Calculated properties

Sn₄Zn₃AgCa₂ (P4̄m2) by r2SCAN => mean net atomic charge of Ca from Bader analysis 1.43 e, mean net atomic charge of Ag from Bader analysis -0.45 e, mean net atomic charge of Zn from Bader analysis -0.14 e, mean net atomic charge of Sn from Bader analysis -0.50 e
HfZr3Cu2 (P4mm) by r2SCAN => mean net atomic charge of Cu from Bader analysis -1.25 e